[r2SCAN] BaLaCu2O5 in P4/mmm: d(log moment)/d(log volume) = 0.68, incompressibility K = 134 GPa
[r2SCAN] MnAu2Zn8 in Immm: d(log moment)/d(log volume) = 0.70, incompressibility K = 96.5 GPa
[r2SCAN] Ti5CrRh4 in P4/mmm: d(log moment)/d(log volume) = 6.70, incompressibility K = 187 GPa
[r2SCAN] HfFe4Pt in F-43m: d(log moment)/d(log volume) = 0.77, incompressibility K = 180 GPa
[r2SCAN] Ba4Ni3CoS8 in Amm2: d(log moment)/d(log volume) = 1.45, incompressibility K = 49.9 GPa
[r2SCAN] Ti2VC2 in C2/m: d(log moment)/d(log volume) = 2.56, incompressibility K = 197 GPa
[r2SCAN] CeAuAl in Pnma: d(log moment)/d(log volume) = 0.90, incompressibility K = 77.0 GPa
[r2SCAN] VFe4Pt5 in P4/mmm: d(log moment)/d(log volume) = 0.41, incompressibility K = 225 GPa
[r2SCAN] CrPt6Au in P4/mmm: d(log moment)/d(log volume) = 0.95, incompressibility K = 236 GPa
[r2SCAN] MnCuAu6 in C2/m: d(log moment)/d(log volume) = 0.22, incompressibility K = 146 GPa
[r2SCAN] Sc6NbAl5 in Immm: d(log moment)/d(log volume) = 0.91, incompressibility K = 85.0 GPa
[r2SCAN] SrAgF6 in R-3m: d(log moment)/d(log volume) = 0.04, incompressibility K = 62.8 GPa